## Bi2FeO5 (P4212)
r²SCAN+U results
calculated band gap: 0.0 eV